Calculated properties

Formula & Space group & Case & measured & Theory & Remark & Result \\
\hline
CuMgZnAlTe$_{4}$ & I$\bar{4}$ & - & - & r²SCAN+D4 & - & mean electronic relative permittivity 7.286; long-wavelength refractive index (mean over directions) 2.699 \\
GaAlInB$_{2}$N$_{5}$ & Cm & (001) biaxial strain, ε$_{∥}$ = -2.4%, ε$_{⊥}$ = 0 & - & r²SCAN+D3(BJ) & - & mean electronic relative permittivity 5.396; long-wavelength refractive index (mean over directions) 2.323 \\
CuInCl$_{4}$ & I$\bar{4}$ & - & - & DFT-PBEsol & doubtful & mean electronic relative permittivity 3.673; long-wavelength refractive index (mean over directions) 1.916 \\
NaCl-type TlI & - & at the lattice parameters of TlAt & unstrained TlI (Cmcm): electronic permittivity = 7.7 (square of refractive index, labelled sodium D line), refractive index = 2.78 (at 589 nm, 298 K) & DFT-PBEsol & - & mean electronic relative permittivity 6.161; long-wavelength refractive index (mean over directions) 2.482; birefringence (extraordinary less ordinary index) 0.000 \\
ordered Mo$_{0.75}$W$_{0.25}$O$_{3}$ & Cm & -2.4% isotropic strain within the (001) plane & - & DFT (r2SCAN) & doubtful & mean electronic relative permittivity 5.317; long-wavelength refractive index (mean over directions) 2.306 \\
AgCu$_{2}$PS$_{4}$ & I$\bar{4}$2m & - & - & DFT-PBEsol & doubtful & mean electronic relative permittivity 9.787; long-wavelength refractive index (mean over directions) 3.128 \\
MoW2N6 & C222 & - & - & DFT-PBEsol & doubtful & mean electronic relative permittivity 12.02; long-wavelength refractive index (mean over directions) 3.467 \\
ordered Zn$_{0.25}$Cd$_{0.75}$Te & P3m1 & - & - & DFT (r2SCAN) & doubtful & mean electronic relative permittivity 7.445; long-wavelength refractive index (mean over directions) 2.729 \\